DFT results

According to DFT-r2SCAN, Ir2BaGeB (I4mm) has a bulk modulus B_0 of 93 GPa.
According to DFT-HSE06, GaAuZr2 (Cmmm) has a bulk modulus B_0 of 127 GPa.